DFT results

When Th2Ag (space group I4/mcm) is calculated with optB88-vdW, the cell volume V is 337.3 Å³, the number of formula units Z is 4 and the volume per atom is 28.11 Å³.